Calculated properties

crystal, space group, theory, remark, net magnetic moment per formula unit [μB]
Ni4Pd2In2N, I4/mmm, DFT-r2SCAN, -, 0.00
Pt2Bi3Sb, P21, r2SCAN+rVV10, -, 0.00
Mn8CoNi3Al4, P-43m, SOGGA, doubtful, 6.51
InIr2O6, P21/m, DFT-r2SCAN, -, 0.00
CaIr2Si2, I4/mmm, DFT-r2SCAN, -, 0.00
La3CuO5, P1, DFT-r2SCAN, -, 0.00
TiGe2O6, C2, DFT-r2SCAN, -, 0.00
RaVS3, P63/mmc, DFT-r2SCAN, -, 1.0
TiGaAl2Sb4, P-4m2, rVV10, another spin order may be lower, 1.00
CrAlO2Cl2, Pmm2, rev-vdW-DF2, other calculations of this phase find no net moment, 3.0
Cr2AlC MAX phase, -, DFT-PBE, in its own antiferromagnetic order, 0.00
Yb2Y3P4, R-3m, DFT-r2SCAN, the magnetic order is undecided, 1.23
MoFe4Ge4, I4/m, DFT-r2SCAN, -, 0.00
Os3Te2Se4, Pbca, r2SCAN+rVV10, -, 0.00
LiGa3As2Te2, P-4m2, DFT-r2SCAN, -, 0.00
Ca6BiGe8O24, C2, DFT-HSE06, -, 0.00
Na2ThGe2O7, C2/c, DFT-r2SCAN, -, 0.00
SrAlPbH, P3m1, r2SCANh, -, 0.00
Cs2LiPuI5, Cmc21, r2SCAN+U, -, 6.00
La2WO5, Pmmm, DFT-r2SCAN, -, 0.00
LiBaAuSb2, P4/nmm, DFT-PBE, -, 0.00
RbVI6, C2/m, TM, another spin order may be lower, 0.75
InSbSe3, Pnma, HSE06+D3, -, 0.00
AlTaO4, Cmmm, DFT-r2SCAN, -, 0.00